Crystal & Symmetry & Theory & Result \\
\hline
BaAl4O7 & C2/c & HSE06 & unit cell volume 663.4 Å³; number of atoms in the cell 48 \\
half-Heusler LuNiBi & F-43m & r2SCAN & unit cell volume (12 atoms) 256.3 Å³; volume per atom 21.36 Å³ \\
TiZr2N3 & P-3m1, no. 164 & r2SCAN & unit cell volume 67.26 Å³; number of formula units Z 1; volume per atom 11.21 Å³ \\
Cd4Se3Te & P3m1, no. 156 & bond-order (force field) & unit cell volume 232.4 Å³; number of formula units Z 1 \\
PtZn15Cd8Mg8Te32 & P-4, no. 81 & HSEsol & unit cell volume 1955 Å³; number of atoms in the cell 64 \\
Ga2Zn2Ca2Ba & R-3m, no. 166 & PET-OMat-S (machine-learned potential) & unit cell volume (hexagonal axes, 21 atoms) 575.9 Å³; volume per atom 27.43 Å³ \\
W2S3Se & P3m1, no. 156 & PBE+D3(BJ) & unit cell volume 107.9 Å³; number of atoms in the cell 6 \\
SnFe3 & P6_3/mmc, no. 194 & r2SCAN & unit cell volume 113.3 Å³; number of formula units Z 2 \\
sanmartinite (zinc tungstate) & - & r2SCAN & unit cell volume (Z = 2) 131.5 Å³ \\
Ni2YSi2 & I4/mmm, no. 139 & LDA & unit cell volume (10 atoms) 141.7 Å³; volume per atom 14.17 Å³ \\
barium thioaluminate (BaAl2S4) & Fddd, no. 70 & r2SCAN & unit cell volume (Z = 32) 5719 Å³; volume per atom 25.53 Å³ \\
Au4Ti & C2/m, no. 12 & r2SCAN & unit cell volume (Z = 2) 171.9 Å³ \\
SiP & P-3m1 & BEEF-vdW & unit cell volume (4 atoms) 88.13 Å³ \\
CdZrB2O6 & R-3, no. 148 & r2SCAN & unit cell volume (hexagonal axes, 30 atoms) 329.4 Å³; volume per atom 10.98 Å³ \\
Pb3Mg4Na4 & C2/m, no. 12 & r2SCAN & unit cell volume 594.9 Å³; number of formula units Z 2 \\
Ti8C5 & R-3m & r2SCAN & unit cell volume (hexagonal axes) 482.0 Å³; number of formula units Z 3; volume per atom 12.36 Å³ \\
Ti2Hf3Sc & Amm2, no. 38 & HSE06 & unit cell volume 253.2 Å³; number of atoms in the cell 12 \\
AgCuPt2 & P4/mmm, no. 123 & r2SCAN & unit cell volume 59.81 Å³; number of formula units Z 1 \\
GaBi2SbTe6 & Pm, no. 6 & LDA & unit cell volume (Z = 1) 308.1 Å³; volume per atom 30.81 Å³ \\
TaZrSi & Fmmm, no. 69 & r2SCAN & unit cell volume 417.4 Å³; number of formula units Z 8 \\
VPdRb2Br6 & P4/mmm, no. 123 & r2SCAN & unit cell volume (10 atoms) 292.9 Å³; volume per atom 29.29 Å³ \\
Ir2Ac4I & R-3m, no. 166 & r²SCAN+D4 & unit cell volume (hexagonal axes, Z = 3) 758.7 Å³; volume per atom 36.13 Å³ \\
In4CuNi & I4/mcm, no. 140 & r2SCAN & unit cell volume 463.4 Å³; number of formula units Z 4 \\
Pd2Sr6O & P2_1/c, no. 14 & r2SCAN & unit cell volume 577.8 Å³; number of atoms in the cell 18; volume per atom 32.10 Å³ \\